Simulation summary

| formula | theory | remark | result |
|---|---|---|---|
| P-3m1 CaZn2As2(0001) on R-3m MgB9N(10-11) | r²SCAN+rVV10 with HSE06 band edges | - | valence-band edge of CaZn2As2 above that of MgB9N 0.749 eV; conduction-band edge of CaZn2As2 above that of MgB9N -0.390 eV |
| Y2Si2O7(110)/RbHoS2(11-20), lattice match 2 | r²SCAN+rVV10 with HSE06 band edges | 4f levels left out | valence-band edge of Y2Si2O7 above that of RbHoS2 -1.90 eV; conduction-band edge of Y2Si2O7 above that of RbHoS2 1.56 eV |
| ZrMo2O8(001)/Bi2S3(100) | r²SCAN+rVV10 with HSE06 band edges | - | valence-band edge of ZrMo2O8 above that of Bi2S3 -2.56 eV; conduction-band edge of ZrMo2O8 above that of Bi2S3 0.139 eV |
| P-3m1 Nd2O2Se(01-11) on Pnma Sb2S3(101) | r²SCAN+rVV10 with HSE06 band edges | 4f levels left out | valence-band edge of Nd2O2Se above that of Sb2S3 -0.0552 eV; conduction-band edge of Nd2O2Se above that of Sb2S3 1.14 eV |
| hexagonal CdSe(10-10)/GeSb2Te4(0001) | r²SCAN+rVV10 with HSE06 band edges | - | valence-band edge of CdSe above that of GeSb2Te4 -0.954 eV; conduction-band edge of CdSe above that of GeSb2Te4 0.276 eV |
| Mg2Si(110)/c-BN(110) | r²SCAN+rVV10 with HSE06 band edges | - | valence-band edge of Mg2Si above that of BN 2.64 eV; conduction-band edge of Mg2Si above that of BN -2.62 eV |
| SrBiO3(010)/TiNiSn(110) | r²SCAN+rVV10 with HSE06 band edges | - | valence-band edge of SrBiO3 above that of TiNiSn -0.89 eV; conduction-band edge of SrBiO3 above that of TiNiSn -0.40 eV |
| AgInS2(110)/AlGaAs2(112) [zincblende (110)], lattice match 2 | HSE06 | not checked against measurements | valence-band edge of AgInS2 above that of AlGaAs2 -0.72 eV; conduction-band edge of AgInS2 above that of AlGaAs2 -1.03 eV |
| TbVO4(110)/4H SiC(10-10) | r²SCAN+rVV10 with HSE06 band edges | 4f levels left out | valence-band edge of TbVO4 above that of SiC -2.87 eV; conduction-band edge of TbVO4 above that of SiC -1.55 eV |
| ferroelectric orthorhombic HfO2(110)/BaSnO3(110) | r²SCAN+rVV10 with HSE06 band edges | - | valence-band edge of HfO2 above that of BaSnO3 -0.13 eV; conduction-band edge of HfO2 above that of BaSnO3 3.33 eV |
| Ba2BiSbO6(10-11)/AlP(110) | r²SCAN+rVV10 with HSE06 band edges | - | valence-band edge of Ba2BiSbO6 above that of AlP 0.32 eV |
| BiO2(100)/cubic HfO2(110) | r²SCAN+rVV10 with HSE06 band edges | - | valence-band edge of BiO2 above that of HfO2 -0.0679 eV; conduction-band edge of BiO2 above that of HfO2 -3.19 eV |